[r2SCAN with HSE06 band edges] SrWON2 (#1), point defect S(N), site 1a at 0.26 0.71 0.74 (remark: further charges may be stable): transition level above valence band (+1/-1) = 1.21 eV, transition level below conduction band (+1/-1) = 0.20 eV
[DFT-HSE06] Ba2NH (#166), point defect N(i) (remark: further charges may be stable): transition level above valence band (+2/+1) = 0.29 eV, transition level below conduction band (+2/+1) = 1.69 eV, transition level above valence band (+1/-1) = 1.09 eV, transition level below conduction band (+1/-1) = 0.89 eV
[DD-RSH-CAM] Na4MgTeO6 (#5), point defect Li(Mg) (remark: further charges may be stable): transition level above valence band (0/-1) = 2.86 eV, transition level below conduction band (0/-1) = 4.13 eV
[r2SCAN with HSE06 band edges] YAgSe2 (P212121), Se vacancy, site 4a at 0.23 0.59 0.73 (remark: further charges may be stable): transition level above valence band (+2/0) = 0.70 eV, transition level below conduction band (+2/0) = 1.36 eV
[DFT-r2SCAN] amorphous SrTiO3, interstitial Na, mean over sites (remark: the same calculation in HSE06 failed its lab check; a learned potential made the glass): transition level above valence band (+1/0) = 3.24 eV
[r2SCAN with HSE06 band edges] GaVO4 (#63), vanadium interstitial: transition level above valence band (+5/+4) = 0.77 eV, transition level below conduction band (+5/+4) = 3.99 eV, transition level above valence band (+4/+2) = 2.15 eV, transition level below conduction band (+4/+2) = 2.61 eV
[r2SCAN+rVV10 with HSE06 band edges] CH10AlFN2O6P2 (Cmcm), Mg on Al's site (remark: further charges may be stable): transition level above valence band (0/-1) = 2.15 eV, transition level below conduction band (0/-1) = 5.18 eV
[DFT-HSE06] forsterite (Mg2SiO4) (Pnma), interstitial H: transition level above valence band (+1/-1) = 4.46 eV, transition level below conduction band (+1/-1) = 2.23 eV
[DFT-r2SCAN] amorphous LaAlO3, Ge on La's site, mean over sites (remark: the same calculation in HSE06 failed its lab check; a learned potential made the glass): transition level above valence band (+1/0) = 2.86 eV, transition level above valence band (0/-1) = 1.64 eV, transition level above valence band (+1/-1) = 2.25 eV
[r2SCAN with HSE06 band edges] BaCuSeF (#129), point defect Cu(Ba): transition level above valence band (0/-1) = 0.10 eV, transition level below conduction band (0/-1) = 2.45 eV, transition level above valence band (-1/-2) = 1.52 eV, transition level below conduction band (-1/-2) = 1.02 eV, transition level above valence band (-2/-3) = 1.63 eV, transition level below conduction band (-2/-3) = 0.92 eV
[DFT-HSE06] C-type Y2O3, point defect Pt(i) (remark: further charges may be stable): transition level above valence band (+4/+3) = 1.44 eV, transition level below conduction band (+4/+3) = 4.21 eV, transition level above valence band (+3/+2) = 1.47 eV, transition level below conduction band (+3/+2) = 4.19 eV, transition level above valence band (+2/0) = 2.41 eV, transition level below conduction band (+2/0) = 3.24 eV
[r2SCAN with HSE06 band edges] Ag2MgGeS4 (#82), point defect V(Mg) (remark: further charges may be stable): transition level above valence band (+2/0) = 0.37 eV, transition level below conduction band (+2/0) = 2.05 eV, transition level above valence band (0/-2) = 0.94 eV, transition level below conduction band (0/-2) = 1.49 eV
[DFT-HSE06] Sr2TaN3 (C2/c), interstitial Ta (remark: further charges may be stable): transition level above valence band (+5/+3) = 1.17 eV, transition level below conduction band (+5/+3) = 2.34 eV, transition level above valence band (+3/+1) = 1.95 eV, transition level below conduction band (+3/+1) = 1.56 eV, transition level above valence band (+1/0) = 2.43 eV, transition level below conduction band (+1/0) = 1.08 eV
[DFT-HSE06] AgCu2PS4 (Pmn21), Zn on Cu's site (remark: further charges may be stable): transition level above valence band (+1/-1) = 1.99 eV, transition level below conduction band (+1/-1) = 0.44 eV
[DFT-r2SCAN] monoclinic Ga2O3, N(O)-S(O) complex (remark: N_O–S_O(+5) may not be converged; the host may rearrange around N_O–S_O(+5)): transition level above valence band (+5/+3) = 0.03 eV
[r2SCAN with HSE06 band edges] CdCN2 (R-3m), Ag on Cd's site (remark: further charges may be stable): transition level above valence band (0/-1) = 1.34 eV, transition level below conduction band (0/-1) = 2.29 eV